## Y6AlSn (P4/mmm)
BEEF-vdW results
unit-cell volume: 221.3 Å³
number of atoms in the cell: 8

## PdAl2 (Fm-3m)
DFT (LDA) results
unit-cell volume: 199.4 Å³
number of atoms in the cell: 12

## GeAs2S2Te2 (R3m)
DFT (LDA) results
unit-cell volume (hexagonal axes, 21 atoms): 472.1 Å³

## Y2NiPtAl4 (Amm2)
DFT (r2SCAN) results
unit-cell volume (16 atoms): 295.4 Å³

## Sc5SeS5 (C2/m)
DFT (r2SCAN) results
unit-cell volume (22 atoms): 431.9 Å³

## NiRu3Ga4 (Pmmm)
r2SCAN+rVV10 results
unit-cell volume (Z = 1): 104.2 Å³

## NaCaCrH6 (F-43m)
DFT (r2SCAN) results
unit-cell volume (Z = 4): 378.4 Å³

## Fe5CoAl2 (Pbam)
DFT (r2SCAN) results
unit-cell volume: 192.9 Å³
number of formula units Z: 2
volume per atom: 12.06 Å³

## ordered In0.5Ga0.5BN2 (I-42m)
PET-OMAD-S (machine-learned potential) results
unit-cell volume (16 atoms): 146.3 Å³
volume per atom: 9.141 Å³

## purple plague (AuAl2) (Fm-3m)
DFT (PBEsol) results
unit-cell volume: 216.0 Å³
number of formula units Z: 4
volume per atom: 18.00 Å³

## CdCl2-type MgCl2
r2SCAN+rVV10 results
unit-cell volume (hexagonal axes, Z = 3): 199.2 Å³

## Sr2ZrSi2O8 (P4bm)
DFT (PBE) results
unit-cell volume: 388.1 Å³
number of formula units Z: 2